DFT results

Calculations on the (110) surface plane of AuNaC₂ (No. 123) (7.9 Å film) with r2SCAN yield a surface energy of 0.2 J/m².
With HSE06+SOC, we obtain for mobile holes (h⁺) in calcium titanium oxide (No. 74) a highest power factor over relaxation time (300 K) of 13 ×10¹⁰ W/(m K² s), a highest power factor over relaxation time (600 K) of 39 ×10¹⁰ W/(m K² s) and a highest power factor over relaxation time (900 K) of 62 ×10¹⁰ W/(m K² s).
With r2SCAN+rVV10 with HSE06 band edges, we obtain for Se on Ga's site in CaGa2Se4 (I422) (in the growth that favours it most) (remark: further charges may be stable) a formation energy with Fermi level at valence band top (charge -3) of 6.98 eV.
Calculations on Li₃MnVP₃O₁₂ (No. 2) with r2SCAN+U yield a largest spin moment within a sphere of 4.24 μB.
Calculations on Na2LiBe2F7 (P-421m) with HSE06 yield an electronic permittivity of 1.75, a refractive index of 1.32, a birefringence of 0.002, a reflectance below the gap of 0.019 and an electronic polarisability of 6.49 Å³ per formula unit.
Calculations on Co3Se2S2 (C2/m) with r2SCAN yield an electrons per atom (filled shells, Co 3d) of 7.7, a band centre from the Fermi level (filled shells, Co 3d) of -2.43 eV, an electrons per atom (filled shells, Se 4p) of 4.5, a band centre from the Fermi level (filled shells, Se 4p) of -4.12 eV, an electrons per atom (filled shells, S 3p) of 4.5 and a band centre from the Fermi level (filled shells, S 3p) of -4.51 eV.
Calculations on La8Nb7O22 (Ccc2) with r2SCAN yield a density of 7.10 g/cm³.
Calculations on Ru₂LaAs₂ (No. 139) with r2SCAN yield a field gradient Vzz (La) of -5.55 ×10²¹ V/m², a field gradient's asymmetry (La) of 0.00, a quadrupole coupling size (La) of 27.7 MHz, a highest NQR line (La) of 5.93 MHz, a field gradient Vzz (Ru) of 1.56 ×10²¹ V/m² and a field gradient's asymmetry (Ru) of 0.00.